Computed values

With a learned potential, harmonic, at constant volume, without any electrons' part, on a structure that the potential relaxed and DFT didn't, we obtain for aluminum antimonide (AlSb) (space group #216) a harmonic heat capacity at 298 K by a learned potential of 45.2 J/(mol K). Experimentally, it has a heat capacity of 45.68 J/(mol K) (sphalerite, 273.2 K, calorimetry).
Calculations on Ge2SiSe4Br4 (space group #17) with a learned potential, harmonic, at constant volume, without any electrons' part, on a structure that the potential relaxed and DFT didn't yield a harmonic heat capacity at 298 K by a learned potential of 253 J/(mol K).
With PET-MAD, harmonic, at constant volume, on a structure that the potential relaxed and DFT didn't, we obtain for Cu3AlP2 (space group Pmm2) a harmonic heat capacity at 298 K by a learned potential of 133.8 J/(mol K).
Calculations on InVTe3 (space group P21/m) with PET-OMat, harmonic, at constant volume, on a structure that the potential relaxed and DFT didn't yield a harmonic heat capacity at 298 K by a learned potential of 120.5 J/(mol K).
Calculations on Au2Sc2SnS4 (space group Cm) with PET-MAD, harmonic, at constant volume, on a structure that the potential relaxed and DFT didn't yield a harmonic heat capacity at 298 K by a learned potential of 209.7 J/(mol K).
With a learned potential, harmonic, at constant volume, without any electrons' part, on a structure that the potential relaxed and DFT didn't, we obtain for HgTaHS2 (space group #187) (element: Ta) a harmonic heat capacity at 298 K by a learned potential of 93.0 J/(mol K).
With PET-MAD, harmonic, at constant volume, on a structure that the potential relaxed and DFT didn't, we obtain for Cu5GaO4 (space group #164) a harmonic heat capacity at 298 K by a learned potential of 201 J/(mol K).
With PET-OMat, harmonic, at constant volume, on a structure that the potential relaxed and DFT didn't, we obtain for TiWSn2 (space group #164) a harmonic heat capacity at 298 K by a learned potential of 94.8 J/(mol K).
Calculations on InRuO4 (space group #14) with PET-OMat, harmonic, at constant volume, on a structure that the potential relaxed and DFT didn't yield a harmonic heat capacity at 298 K by a learned potential of 117.0 J/(mol K).
With PET-MAD, harmonic, at constant volume, on a structure that the potential relaxed and DFT didn't, we obtain for LaYSiS5 (space group P21/c) a harmonic heat capacity at 298 K by a learned potential of 176.8 J/(mol K).
With a learned potential, harmonic, at constant volume, without any electrons' part, on a structure that the potential relaxed and DFT didn't, we obtain for calcium ferrite (CaFe2O4) (space group #63) a harmonic heat capacity at 298 K by a learned potential of 136.5 J/(mol K). As measured, CaFe2O4 (Pnma) has a heat capacity of 153.6 J/(mol K) (298 K).
With a learned potential, harmonic, at constant volume, without any electrons' part, on a structure that the potential relaxed and DFT didn't, we obtain for CuSn2SbTe4 (space group R3m) a harmonic heat capacity at 298 K by a learned potential of 196.0 J/(mol K).